First-principles data

Crystal	Space group	Theory	Result
rocksalt YSb	Fm3̄m, No. 225	PBE	cell volume V 238.9 Å³; number of formula units Z 4
TaNb2N3	C2/m	PBEsol	cell volume V 252.5 Å³; number of atoms in the cell 24